Computed values

crystal & functional & cell volume (6 atoms) [Å³] \\
\hline
rutile (titanium dioxide) & rev-vdW-DF2 & 63.19 \\